Calculated properties

With DFT (r2SCAN), we obtain for Sm2O3 (space group C2/m) a second-order elastic constant C46 of 5.8 GPa.